- Al2Mg4Y (space group Cmmm, No. 65): r2SCAN meta-GGA shear modulus 29.7 GPa, Young's modulus 74.7 GPa, Poisson ratio 0.26, density 2.53 g/cm³, hydrostatic bulk modulus 51.4 GPa, universal anisotropy index 0.98
- Ir3Y4Ge (space group Pmm2, No. 25): r2SCAN meta-GGA shear modulus 31.2 GPa, Young's modulus 85.1 GPa, Poisson ratio 0.37, density 9.54 g/cm³, hydrostatic bulk modulus 104 GPa, universal anisotropy index 2.3
- InAuLa (space group Imm2, No. 44): r2SCAN meta-GGA shear modulus 32.2 GPa, Young's modulus 84.1 GPa, Poisson ratio 0.31, density 9.62 g/cm³, hydrostatic bulk modulus 70.5 GPa, universal anisotropy index 0.22
- YPSe2S2 (space group P-1, No. 2): r2SCAN+rVV10 shear modulus 12.3 GPa, Young's modulus 31.0 GPa, Poisson ratio 0.26, density 3.71 g/cm³, hydrostatic bulk modulus 18.0 GPa, universal anisotropy index 3.0
- Al6TiSc (space group P4/mmm, No. 123): r2SCAN meta-GGA shear modulus 77.5 GPa, Young's modulus 186 GPa, Poisson ratio 0.20, density 3.25 g/cm³, hydrostatic bulk modulus 104 GPa, universal anisotropy index 0.01
- Nb5C4N (space group I4/m, No. 87): r2SCAN meta-GGA shear modulus 199 GPa, Young's modulus 490 GPa
- SnAgMg4 (space group C2/c, No. 15): r2SCAN meta-GGA shear modulus 17.7 GPa, Young's modulus 47.0 GPa, Poisson ratio 0.33, density 4.05 g/cm³, hydrostatic bulk modulus 43.7 GPa, universal anisotropy index 1.2
- TiRh3 (space group Pm-3m): r2SCAN meta-GGA shear modulus 140 GPa, Young's modulus 354 GPa, Poisson ratio 0.27, density 10.6 g/cm³, hydrostatic bulk modulus 253 GPa, universal anisotropy index 0.51; vs experimental value: density = 10.51 g/cm³
- AlGaNi2Li2O6 (space group C2, No. 5): r2SCAN+U shear modulus 109 GPa, Young's modulus 270 GPa
- AuBa2 (space group P-3m1, No. 164): r2SCAN+rVV10 shear modulus 5.9 GPa, Young's modulus 15.4 GPa, Poisson ratio 0.31, density 5.34 g/cm³, hydrostatic bulk modulus 13.2 GPa, universal anisotropy index 1.8
- Sr2Pd4InGe3 (space group P-4m2): r2SCAN meta-GGA shear modulus 28.2 GPa, Young's modulus 76.5 GPa, Poisson ratio 0.36, density 7.55 g/cm³, hydrostatic bulk modulus 88.7 GPa, universal anisotropy index 0.72
- ZrRh5Al4 (space group P4/mmm): r2SCAN meta-GGA shear modulus 104 GPa, Young's modulus 267 GPa, Poisson ratio 0.28, density 8.43 g/cm³, hydrostatic bulk modulus 206 GPa, universal anisotropy index 0.03